First-principles data

crystal	symmetry	method	cell volume V [Å³]	number of formula units Z
RhCuAl2	P4/mmm, tetragonal	PET-OMAD-S (machine-learned potential)	51.97	1